Calculated properties

[r2SCAN] Sc2Co3Ga9 in #15: mean net atomic charge of Sc from Bader analysis = 1.50 e, mean net atomic charge of Co from Bader analysis = -0.60 e, mean net atomic charge of Ga from Bader analysis = -0.13 e
[r²SCAN+U] Mg14FeCrO16 in #47: E_f = -2.84 eV/atom
[PBEsol] SrMgCuSi2 in #119, at the lattice parameters of SrMgAuSi2: resistivity ρ at 300 K = 13.8 μΩ cm
[r²SCAN + SOC] AgMnAs2O7 in #5: Ag orbital magnetic moment (spin quantization axis along b) = 0.011 μ_B, Mn orbital magnetic moment (spin quantization axis along b) = -0.023 μ_B